DFT results

HSE06 with spin–orbit coupling gives rhombohedral PdPt₃Se₈ in R3̄m, #166 a ratio of electrical conductivity to relaxation time at room temperature without doping of 0.90 ×10¹⁸ per Ω m s, a ratio of electrical conductivity to relaxation time at 600 K without doping of 3.7 ×10¹⁸ per Ω m s and a ratio of electrical conductivity to relaxation time at 900 K without doping of 7.4 ×10¹⁸ per Ω m s.
r2SCAN with spin–orbit coupling gives rhombohedral LaMoN₃ in R3c, #161 (remark: The undoped crystal's own electrons and holes change the coefficient by 10 μV/K or more up to 10¹⁸ per cm³ at 900 K, and the second set's often at heavier doping and lower temperature too. Those values hang on the gap, and on giving electrons and holes the same relaxation time. r2SCAN usually makes a gap too narrow. HSE06 gives these bands a gap of 1.91 eV) a σ_aa/τ at zero doping and T = 900 K of 0.0050 ×10¹⁸ per Ω m s and an intrinsic electrical conductivity in the c direction divided by the relaxation time at 900 K of 0.0058 ×10¹⁸ per Ω m s.
r2SCAN with spin–orbit coupling gives monoclinic AgCuGa₂Te₂Se₂ in C2, #5 (remark: The undoped crystal's own electrons and holes change the coefficient by 10 μV/K or more up to 10¹⁸ per cm³ at 600 K and up to 10¹⁹ at 900 K, and the second set's often at heavier doping and lower temperature too. Those values, of which some even have their sign reversed, hang on the gap, and on giving electrons and holes the same relaxation time. r2SCAN usually makes a gap too narrow. HSE06 gives these bands a gap of 1.07 eV) a relaxation-time-normalized electrical conductivity of the undoped crystal along its most conductive axis at room temperature of 5.5e-05 ×10¹⁸ per Ω m s, a relaxation-time-normalized electrical conductivity of the undoped crystal along its most conductive axis at 600 K of 0.023 ×10¹⁸ per Ω m s, a relaxation-time-normalized electrical conductivity of the undoped crystal along its most conductive axis at 900 K of 0.22 ×10¹⁸ per Ω m s, a second-highest principal conductivity over scattering time at room temperature without doping of 5.1e-05 ×10¹⁸ per Ω m s, a second-highest principal conductivity over scattering time at 600 K without doping of 0.022 ×10¹⁸ per Ω m s and a second-highest principal conductivity over scattering time at 900 K without doping of 0.21 ×10¹⁸ per Ω m s.
HSE06 with spin–orbit coupling gives trigonal In₂SeS₂ in P3̄m1, #164 a σ_aa/τ at zero doping and T = 600 K of 0.0011 ×10¹⁸ per Ω m s, a σ_aa/τ at zero doping and T = 900 K of 0.056 ×10¹⁸ per Ω m s, an intrinsic electrical conductivity in the c direction divided by the relaxation time at 600 K of 0.00083 ×10¹⁸ per Ω m s and an intrinsic electrical conductivity in the c direction divided by the relaxation time at 900 K of 0.038 ×10¹⁸ per Ω m s.
r2SCAN with spin–orbit coupling predicts that hexagonal Ba₃Co(CN)₃ in P6₃/m, #176 (remark: The undoped crystal's own electrons and holes change the coefficient by 10 μV/K or more up to 10¹⁸ per cm³ at 600 K and up to 10¹⁹ at 900 K, and the second set's often at heavier doping and lower temperature too. Those values hang on the gap, and on giving electrons and holes the same relaxation time. r2SCAN usually makes a gap too narrow. HSE06 gives these bands a gap of 1.18 eV) has a σ_aa/τ at zero doping and T = 600 K of 0.0037 ×10¹⁸ per Ω m s, a σ_aa/τ at zero doping and T = 900 K of 0.069 ×10¹⁸ per Ω m s, an intrinsic electrical conductivity in the c direction divided by the relaxation time at 600 K of 0.0059 ×10¹⁸ per Ω m s and an intrinsic electrical conductivity in the c direction divided by the relaxation time at 900 K of 0.13 ×10¹⁸ per Ω m s.
HSE06 with spin–orbit coupling predicts that cubic Ru₂TiSi in Fm3̄m, #225 has a ratio of electrical conductivity to relaxation time at 600 K without doping of 0.0063 ×10¹⁸ per Ω m s and a ratio of electrical conductivity to relaxation time at 900 K without doping of 0.12 ×10¹⁸ per Ω m s.
HSE06 with spin–orbit coupling predicts that monoclinic niobium tetrabromide in C2/m, #12 has a ratio of electrical conductivity to relaxation time at 900 K without doping of 0.00019 ×10¹⁸ per Ω m s.
r2SCAN with spin–orbit coupling gives orthorhombic hafnium diphosphide in Pnma, #62 (remark: The undoped crystal's own electrons and holes change the coefficient by 10 μV/K or more up to 10²¹ per cm³ at 300 K, up to 10²¹ at 600 K and up to 10²¹ at 900 K, and the second set's often at heavier doping and lower temperature too. Those values, of which some even have their sign reversed, hang on the overlap, and on giving electrons and holes the same relaxation time. r2SCAN can close a real gap. HSE06 gives these bands no gap) a σ_aa/τ at zero doping and T = 300 K of 120 ×10¹⁸ per Ω m s, a σ_aa/τ at zero doping and T = 600 K of 110 ×10¹⁸ per Ω m s, a σ_aa/τ at zero doping and T = 900 K of 110 ×10¹⁸ per Ω m s, an intrinsic σ/τ along b at room temperature of 95 ×10¹⁸ per Ω m s, an intrinsic σ/τ along b at 600 K of 98 ×10¹⁸ per Ω m s and an intrinsic σ/τ along b at 900 K of 100 ×10¹⁸ per Ω m s.
HSE06 with spin–orbit coupling gives tetragonal BaGe₂P₂ in P4₂mc, #105 a σ_aa/τ at zero doping and T = 600 K of 2.7e-05 ×10¹⁸ per Ω m s, a σ_aa/τ at zero doping and T = 900 K of 0.0030 ×10¹⁸ per Ω m s, an intrinsic electrical conductivity in the c direction divided by the relaxation time at 600 K of 2e-05 ×10¹⁸ per Ω m s and an intrinsic electrical conductivity in the c direction divided by the relaxation time at 900 K of 0.0019 ×10¹⁸ per Ω m s.
r2SCAN with spin–orbit coupling gives monoclinic Ba₂Cu₂HfS₅ in C2/m, #12 (remark: The undoped crystal's own electrons and holes change the coefficient by 10 μV/K or more up to 10¹⁹ per cm³ at 600 K and up to 10²⁰ at 900 K, and the second set's often at heavier doping and lower temperature too. Those values, of which some even have their sign reversed, hang on the gap, and on giving electrons and holes the same relaxation time. r2SCAN usually makes a gap too narrow. HSE06 gives these bands a gap of 1.07 eV) a relaxation-time-normalized electrical conductivity of the undoped crystal along its most conductive axis at room temperature of 0.0011 ×10¹⁸ per Ω m s, a relaxation-time-normalized electrical conductivity of the undoped crystal along its most conductive axis at 600 K of 0.17 ×10¹⁸ per Ω m s, a relaxation-time-normalized electrical conductivity of the undoped crystal along its most conductive axis at 900 K of 1.2 ×10¹⁸ per Ω m s, a second-highest principal conductivity over scattering time at room temperature without doping of 0.00042 ×10¹⁸ per Ω m s, a second-highest principal conductivity over scattering time at 600 K without doping of 0.060 ×10¹⁸ per Ω m s and a second-highest principal conductivity over scattering time at 900 K without doping of 0.39 ×10¹⁸ per Ω m s.
r2SCAN with spin–orbit coupling gives CuPt-ordered InGaP₂ in R3m, #160 a σ_aa/τ at zero doping and T = 600 K of 0.00015 ×10¹⁸ per Ω m s, a σ_aa/τ at zero doping and T = 900 K of 0.0089 ×10¹⁸ per Ω m s, an intrinsic electrical conductivity in the c direction divided by the relaxation time at 600 K of 6.6e-05 ×10¹⁸ per Ω m s and an intrinsic electrical conductivity in the c direction divided by the relaxation time at 900 K of 0.0037 ×10¹⁸ per Ω m s.
HSE06 with spin–orbit coupling predicts that tetragonal CsAuI₃ perovskite in I4/mmm, #139 has a ratio of electrical conductivity to relaxation time at 600 K without doping of 0.016 ×10¹⁸ per Ω m s and a ratio of electrical conductivity to relaxation time at 900 K without doping of 0.27 ×10¹⁸ per Ω m s.